## Ti₆Sn₂C₅ (R3̄m, No. 166)
r²SCAN results
net moment per formula unit: 0.00 μB

## Os₃Rh (P6̄m2, No. 187)
r²SCAN results
magnetic moment: 0.00 μB/formula unit